First-principles data

Q: What does PET-OMat-S (machine-learned potential) give for triclinic Ag2 Cd1 Mg1 Sc2 Te6 [P1, No. 1]?
A: The cell volume is 419.2 Å³, the number of formula units Z is 1 and the volume per atom is 34.94 Å³.

Q: What does r2SCAN meta-GGA give for tetragonal As1 Ce1 La1 [I4/mmm, No. 139]?
A: The conventional cell volume is 326.2 Å³ and the number of formula units Z is 4.

Task: estimate the GGA-PBEsol result for tetragonal Ca1 F6 Rb2 Zn1 [P4/mmm, No. 123].
Answer: unit cell volume 157.7 Å³ and number of formula units Z 1

Task: estimate the r2SCAN meta-GGA result for tetragonal B1 N1 Tc1 Th1 [P4/nmm, No. 129].
Answer: unit-cell volume (Z = 2) 111.0 Å³